DFT results

BEEF-vdW run on Cd3Ni6V2Ta (Cmmm, no. 65) finished: N(E) within ~0.4 eV of E_F = 0.913 states/eV per atom
DD-r2SCANH with spin-orbit coupling run on Ga2Li2GeS6 (Fdd2, no. 43) finished: lowest direct band-to-band transition energy minus band gap in DD-r2SCANH = 0.11 eV
r2SCAN+rVV10 run on Cd4TeSe3 (Pmm2, no. 25) finished: bulk modulus B = 51 GPa
r2SCAN+U run on Mg30NiFeO32 (P4/mmm) finished: formation energy relative to the convex hull = 5 meV atom⁻¹, mass per unit volume = 3.77 g/cc
HSE06+SOC run on GaCuI4 (I-4, no. 82), electrons in the conduction band finished: S (900 K, doping 1e+18 cm⁻³) = -707 uV/K, S (900 K, doping 1e+19 cm⁻³) = -509 uV/K, S (900 K, doping 1e+20 cm⁻³) = -315 uV/K, S (900 K, doping 1e+21 cm⁻³) = -136 uV/K
r2SCAN+rVV10 run on LuPrSe3 (Cmcm, no. 63) finished: energy separation between the two highest valence bands = 0.21 eV
r2SCAN+rVV10 with HSE06 band edges run on tetragonal AgInS2 (110)/monoclinic Pb2O3 (10-1) heterojunction finished: valence band offset of AgInS2 with respect to Pb2O3 = 0.46 eV, conduction band offset of AgInS2 with respect to Pb2O3 = -0.07 eV
optB88-vdW run on V8Ga2C3N3 (P-3m1), Ta substituting for V (next to 3 N), 12.5% Ta finished: N(E) within ~0.4 eV of E_F = 0.566 states/eV per atom
r2SCAN+rVV10 run on I-copper tungsten sulfide finished: theoretical lowest direct bandgap including spin-orbit interaction = 1.92 eV
r2SCAN with HSE06 band edges run on Ga2SbP (I-42d), Sb on Ga's site (remark: further charges may be stable) finished: zero-phonon line (ZPL) for electron capture at q = +1 = 0.82 eV, lattice relaxation energy for electron capture by the +1 charge state = 0.22 eV, mean energy of the phonons coupled to electron capture by a center of charge +1 = 27 meV, classical electron capture barrier ΔE_b (initial charge +1) = 0.41 eV, peak photon energy emitted if electron capture by the +1 charge state is radiative = 0.60 eV, emission bandwidth at 300 K for electron capture by a center of charge +1 = 0.26 eV
DFT-r2SCAN run on Sn3Pt4RhLa2 (P-4m2, no. 115) finished: La-5d N(E_F) per eV per La atom = 0.45, La-4f N(E_F) per eV per La atom = 0.094, Rh-4d N(E_F) per eV per Rh atom = 0.70, Pt-5d N(E_F) per eV per Pt atom = 0.42, Sn-5s N(E_F) per eV per Sn atom = 0.058, Sn-5p N(E_F) per eV per Sn atom = 0.41
DFT (LDA) run on MAX-phase GaMo2C, substitutional cobalt impurity at the molybdenum site (CoMo), substitution level 1/16 finished: N(E) within ~0.4 eV of E_F = 0.598 states/eV per atom
r2SCAN+rVV10 with HSE06 band edges run on InSiSe3 (C2/m, no. 12), selenium monovacancy (VSe), Wyckoff 4i, at 0.31 0 0.39 in direct coordinates (remark: further charges may be stable; From another starting structure this defect rearranged the whole cell, so a lower form exists, its energies are upper limits, and its levels may be wrong) finished: N_unpaired (q = +2) = 0.00, N_unpaired (q = +1) = 1, N_unpaired (q = 0) = 0.00
r2SCAN with HSE06 band edges run on Ga2Ba4O7 (P21/c, no. 14), substitutional magnesium impurity at the gallium site (MgGa), 4e site at (0.07, 0.07, 0.2), most favorable growth conditions for the defect finished: formation energy at the VBM for charge state +1 = -0.34 eV, formation energy at the VBM for charge state 0 = 1.14 eV, formation energy at the VBM for charge state -1 = 2.36 eV
DFT-r2SCAN run on Ga9Co3Y2 (Cmcm, no. 63) finished: elastic constant C11 = 233 GPa, elastic constant C12 = 94.7 GPa, elastic constant C13 = 55.3 GPa, elastic constant C22 = 232 GPa, elastic constant C23 = 64.2 GPa, elastic constant C33 = 206 GPa
EAM (force field) run on CuAg5Au6 (Immm, no. 71) finished: isotropic shear modulus μ (Hill approximation) = 35.73 GPa, E_VRH = 98.92 GPa, polycrystalline Poisson's ratio ν (Hill average) = 0.384, longitudinal wave speed c_L in a polycrystal = 3.553 km s⁻¹, transverse acoustic velocity v_T in polycrystalline form = 1.540 km s⁻¹, elastic-constant Debye temperature T_D = 203.9 K